Q: What does r2SCAN+rVV10 give for the Ba-Rh-Au compound Ba₆RhAu (space group C2/m, monoclinic)?
A: The unit cell volume (Z = 2) is 792.2 Å³ and the volume per atom is 49.51 Å³.

Q: What does DFT-HSE06 give for PtSO4 (space group Cmcm)?
A: The cell volume (Z = 4) is 276.9 Å³.

Task: estimate the WC result for titanium arsenide (space group Fm3̄m, cubic).
Answer: unit cell volume 134.3 Å³ and number of formula units Z 4

Q: What does rSCAN give for NiAs-type BeTe (space group P63/mmc)?
A: The unit cell volume (Z = 2) is 77.69 Å³.

Q: What does DFT-PBE give for SnGeSeS₃ (space group P1, triclinic)?
A: The volume of the unit cell (6 atoms) is 173.0 Å³ and the volume per atom is 28.83 Å³.

Task: estimate the DFT-r2SCAN result for Rb₃TaO₄ (rubidium tantalum oxide) (space group Pnma, orthorhombic).
Answer: unit cell volume (Z = 4) 696.6 Å³

Task: estimate the rev-vdW-DF2 result for Mo2VSe2Te4 (space group P3m1).
Answer: cell volume 218.3 Å³, number of formula units Z 1 and volume per atom 24.26 Å³

Task: estimate the SevenNet-l3i5 (machine-learned potential) result for RhPdNiAl (space group F-43m).
Answer: conventional cell volume (16 atoms) 217.6 Å³

Task: estimate the DFT-r2SCAN result for thallium hexafluoroantimonate (space group Fm3̄m, cubic).
Answer: unit cell volume 818.2 Å³ and number of formula units Z 4

Q: What does r2SCAN+rVV10 give for Ca3Y4Te8 (space group C2/m)?
A: The cell volume is 951.6 Å³ and the number of atoms in the cell is 30.

Q: What does GAM give for La₂Y₂BiSb (lanthanum yttrium bismuth antimonide) (space group Imma, orthorhombic)?
A: The cell volume V (24 atoms) is 800.2 Å³ and the volume per atom is 33.34 Å³.

Q: What does PET-MAD-S 1.6 (machine-learned potential) give for Ti₃Co₃Ge₂Si (space group P6̄, hexagonal)?
A: The unit cell volume is 119.3 Å³ and the number of formula units Z is 1.

Task: estimate the DFT-r2SCAN result for Zr₄Co₂AsP (space group Pm, monoclinic).
Answer: volume of the conventional unit cell (8 atoms) 137.6 Å³

Task: estimate the r2SCAN+rVV10 result for Ca₂ICl₃ (space group C2/m, monoclinic).
Answer: cell volume V 746.4 Å³ and number of formula units Z 4

Q: What does r2SCANh give for Mg₃Sn₂P₄Te (space group P1, triclinic)?
A: The unit cell volume is 263.7 Å³ and the number of atoms in the cell is 10.

Task: estimate the DFT-PBEsol result for the W-Re compound WRe₃ (space group Pmma, orthorhombic).
Answer: unit cell volume 119.8 Å³, number of atoms in the cell 8 and volume per atom 14.97 Å³